DFT results

ordered crystalline IGZO, migration of the Na interstitial, q=+1 / RPA+ on r2SCAN's orbitals (remark: this method missed its lab check) / migration barrier along [0 1 0]: 0.79 eV
SnCaTeO6 in Pna21, no. 33 / r2SCAN+U, scaled to measurement / E_em(Mn²⁺) from r²SCAN+U: 2.10 eV
magnesium silver tin selenide MgAg2SnSe4 in P-42m, no. 111 / DFT-LDA / electronic density of states near the Fermi level (within about 0.2 eV): 0.121 states/eV per atom
Cu2FeO4 in Imma / HSE06 hybrid DFT / calculated direct band gap: 1.66 eV